When NiAs-type ScTe is calculated with HISS (remark: doubtful), the ⟨v<sub>F</sub>⟩ is 5.078 10⁵ m/s. We ran vdW-DF3-opt1 on Ti<sub>3</sub>Sn (space group Pm-3m) ([111] axis strained uniaxially by +1%) (remark: doubtful) and found that its ⟨v<sub>F</sub>⟩ is 1.897 10⁵ m/s. We ran hybrid DFT (HSE06) on CuLi (space group Pm-3m) (remark: doubtful) and found that its ⟨v<sub>F</sub>⟩ is 10.93 10⁵ m/s. When Ru<sub>2</sub>RhPt (space group P2/m) is calculated with DFT (LDA), the ⟨v<sub>F</sub>⟩ is 4.614 10⁵ m/s. We ran DFT (r2SCAN) on LaIrZn (space group P-6m2) (remark: doubtful) and found that its ⟨v<sub>F</sub>⟩ is 3.779 10⁵ m/s. When Ru<sub>2</sub>ZrN (space group Cmmm) is calculated with DFT (r2SCAN) (remark: doubtful), the ⟨v<sub>F</sub>⟩ is 3.639 10⁵ m/s. We ran r2SCAN+D3(BJ) on Al<sub>3</sub>Ge (space group Pm-3m) (remark: doubtful) and found that its ⟨v<sub>F</sub>⟩ is 10.60 10⁵ m/s. When YbPt (space group Pm-3m) (+2.4% biaxial strain in the (111) plane) is calculated with AM05, the ⟨v<sub>F</sub>⟩ is 0.365 10⁵ m/s. We ran SG4 on AlAs (space group Cmcm) (remark: doubtful) and found that its ⟨v<sub>F</sub>⟩ is 5.980 10⁵ m/s. We ran HISS on Au<sub>2</sub>AgAl (space group P4/mmm) (remark: doubtful) and found that its ⟨v<sub>F</sub>⟩ is 13.28 10⁵ m/s. When LiIr (space group P-6m2) is calculated with AM05 (remark: doubtful), the ⟨v<sub>F</sub>⟩ is 4.915 10⁵ m/s. When TiPdSi2 (space group P4/mmm) (+2% biaxial strain in the (001) plane) is calculated with r2SCAN+rVV10 (remark: doubtful), the ⟨v<sub>F</sub>⟩ is 4.506 10⁵ m/s.